Computed values

With r2SCAN, we obtain for BaSrMg2F8 [I-4] a frequency of the strongest IR mode of 513 cm⁻¹, a maximum IR mode intensity of 741 km/mol, a ΣI_IR of 2846 km/mol and a frequency of the highest polar LO mode of 599 cm⁻¹.
With r2SCAN+U and HSE06, we obtain for vanadium dioxide [Pnma] a frequency of the strongest IR mode of 541 cm⁻¹, a maximum IR mode intensity of 1053 km/mol, a ΣI_IR of 3117 km/mol and a frequency of the highest polar LO mode of 966 cm⁻¹.
With r2SCAN+U and HSE06, we obtain for ZnCrTi(PO4)3 [R3c] a frequency of the strongest IR mode of 985 cm⁻¹, a maximum IR mode intensity of 3864 km/mol, a ΣI_IR of 21052 km/mol and a frequency of the highest polar LO mode of 1287 cm⁻¹.
With r2SCAN, we obtain for AlCsO4Si [Pna21] a frequency of the strongest IR mode of 961 cm⁻¹, a maximum IR mode intensity of 982 km/mol, a ΣI_IR of 4442 km/mol and a frequency of the highest polar LO mode of 1162 cm⁻¹.
Calculations on K3Na(SO4)2 [P-3m1] with r2SCAN yield a frequency of the strongest IR mode of 1087 cm⁻¹, a maximum IR mode intensity of 2850 km/mol, a ΣI_IR of 5765 km/mol and a frequency of the highest polar LO mode of 1245 cm⁻¹.
Calculations on ZnGaAlS4 [I-4] with r2SCAN yield a frequency of the strongest IR mode of 425 cm⁻¹, a maximum IR mode intensity of 916 km/mol, a ΣI_IR of 2512 km/mol and a frequency of the highest polar LO mode of 481 cm⁻¹.
Calculations on NiO5Ti2 [C2/c] with r2SCAN+U and HSE06 yield a frequency of the strongest IR mode of 397 cm⁻¹, a maximum IR mode intensity of 1580 km/mol, a ΣI_IR of 12020 km/mol and a frequency of the highest polar LO mode of 891 cm⁻¹.
With r2SCAN, we obtain for orthorhombic barium orthosilicate [Pnma] a frequency of the strongest IR mode of 906 cm⁻¹, a maximum IR mode intensity of 892 km/mol, a ΣI_IR of 4480 km/mol and a frequency of the highest polar LO mode of 979 cm⁻¹.
Calculations on O8P2PbTi [C2/c] with r2SCAN yield a frequency of the strongest IR mode of 929 cm⁻¹, a maximum IR mode intensity of 3060 km/mol, a ΣI_IR of 15744 km/mol and a frequency of the highest polar LO mode of 1166 cm⁻¹.
With r2SCAN+U and HSE06, we obtain for CrO6SnV [P42nm] a frequency of the strongest IR mode of 255 cm⁻¹, a maximum IR mode intensity of 3403 km/mol, a ΣI_IR of 15392 km/mol and a frequency of the highest polar LO mode of 781 cm⁻¹.
Calculations on BBaO4Sb [Pnma] with r2SCAN yield a frequency of the strongest IR mode of 1293 cm⁻¹, a maximum IR mode intensity of 1622 km/mol, a ΣI_IR of 4950 km/mol and a frequency of the highest polar LO mode of 1367 cm⁻¹.
Calculations on CrErO6Te [P-31c] with r2SCAN+U and HSE06 yield a frequency of the strongest IR mode of 475 cm⁻¹, a maximum IR mode intensity of 2271 km/mol, a ΣI_IR of 6563 km/mol and a frequency of the highest polar LO mode of 750 cm⁻¹.
With r2SCAN+rVV10 and r2SCAN, we obtain for Ba2SrTe3 [Immm] a frequency of the strongest IR mode of 108 cm⁻¹, a maximum IR mode intensity of 255 km/mol, a ΣI_IR of 882 km/mol and a frequency of the highest polar LO mode of 151 cm⁻¹.
Calculations on AgORb [I4/mmm] with r2SCAN yield a frequency of the strongest IR mode of 500 cm⁻¹, a maximum IR mode intensity of 470 km/mol, a ΣI_IR of 622 km/mol and a frequency of the highest polar LO mode of 542 cm⁻¹.
With r2SCAN and HSE06, we obtain for IrO7Sc3 [C2221] a frequency of the strongest IR mode of 295 cm⁻¹, a maximum IR mode intensity of 1420 km/mol, a ΣI_IR of 13894 km/mol and a frequency of the highest polar LO mode of 849 cm⁻¹.
With r2SCAN+U and HSE06, we obtain for Sr2GaWO6 [P21/c] a frequency of the strongest IR mode of 620 cm⁻¹, a maximum IR mode intensity of 1209 km/mol, a ΣI_IR of 10269 km/mol and a frequency of the highest polar LO mode of 770 cm⁻¹.